Simulation summary

crystal, space group, system, method, remark, result
triclinic H2Te2S4, "P1, triclinic", -, r²SCAN+rVV10, -, distance to the next valence band 0.26 eV
orthorhombic Sn7Co2La3, "Cmmm, orthorhombic", -, r2SCAN meta-GGA, -, resistivity times mean free path along worst axis 54.9 ×10⁻¹⁶ Ω m²; spin polarisation of current 23 %
rhombohedral Ge4STe3, "R3m, rhombohedral", -, MACE-MPA-0 (machine-learned potential), -, energy of formation -0.1 eV/atom
hexagonal W2Se3S, "P-6m2, hexagonal", -, r²SCAN+rVV10, -, thermal pressure at 300 K (a) 1.7 MPa/K; thermal pressure at 300 K (b) 1.7 MPa/K; thermal pressure at 300 K (c) 0.59 MPa/K
monoclinic Sn3HfO8, "P2, monoclinic", "neutral O vacancy (V_O) (site 1 of 4), 24-atom supercell, referenced to the pure elements", N12, doubtful: it includes the strain energy of another functional's geometry, defect formation energy 4.2 eV
trigonal SnBiSbO6, "P-31c, trigonal", Mn substituting for Sn (Mn_Sn), r²SCAN with HSE06 band edges, further charges may be stable, transition level above valence band (0/-1) 2.10 eV; transition level below conduction band (0/-1) 1.34 eV; transition level above valence band (-1/-2) 2.67 eV; transition level below conduction band (-1/-2) 0.77 eV
monoclinic PdCoY3, "P21/m, monoclinic", -, r2SCAN meta-GGA, -, elastic constant (C11) 85.7 GPa; elastic constant (C12) 59.2 GPa; elastic constant (C13) 51.3 GPa; elastic constant (C22) 102 GPa; elastic constant (C23) 46.5 GPa; elastic constant (C33) 56.2 GPa
cubic AuSr2As, "Fm-3m, cubic", -, r²SCAN+rVV10, -, vibrational free energy (50 K) 16 meV/atom; vibrational free energy (100 K) 7 meV/atom; vibrational free energy (200 K) -24 meV/atom; vibrational free energy (298 K) -68 meV/atom; vibrational free energy (600 K) -246 meV/atom; vibrational free energy (1000 K) -543 meV/atom
monoclinic V3O11P2, "P21/c, monoclinic", -, r²SCAN+U, -, electron mass (at 14° from [101]) 6.5 m_e; electron mass (at 3° from [10−1]) 16 m_e; electron mass (along b) 27 m_e
monoclinic U2AgTl2Te6, "C2/m, monoclinic", -, r²SCAN+rVV10, -, mean electron mass 1.10 m_e
tetragonal AlBa4Sb4, "P42/nmc, tetragonal", -, r²SCAN+rVV10, -, colour CIELAB (L*) 61; colour CIELAB (a*) -2; colour CIELAB (b*) 0.00; colour CIELAB (C*) 2
rhombohedral Tl2BaS2, "R-3m, rhombohedral", "Cd substituting for Tl (Cd_Tl), 1 out of 14", r²SCAN+rVV10, -, substitution energy 0.7 eV
cubic Ba4As2Se, "Fd-3m, cubic", -, r²SCAN+rVV10 shifted to the HSE06 gap, -, direct absorption at 589 nm 0.45 per μm; efficiency of an ideal solar cell 0.5 μm thick by direct absorption 17.6 %
orthorhombic SnMoTa3P3, "Amm2, orthorhombic", same cell size and shape as Ta3MoAsP3, r2SCAN meta-GGA, -, density of states within about 0.2 eV of the Fermi level 0.365 states/eV per atom
rhombohedral Rh4Mg3Sc, "R-3m, rhombohedral", -, r2SCAN meta-GGA, -, absorption of a small sphere in water (400 to 700 nm) 22 μm²/μm³; absorption of a small sphere in water (700 to 1350 nm) 6.7 μm²/μm³
orthorhombic perovskite InLaO3, -, "In vacancy (V_In), defect formation energy minimized over growth conditions", r²SCAN with HSE06 band edges, -, formation energy with Fermi level at valence band top (charge +3) 3.01 eV; formation energy with Fermi level at valence band top (charge +2) 3.47 eV; formation energy with Fermi level at valence band top (charge +1) 4.14 eV; formation energy with Fermi level at valence band top (charge 0) 5.38 eV; formation energy with Fermi level at valence band top (charge -1) 6.55 eV; formation energy with Fermi level at valence band top (charge -2) 7.55 eV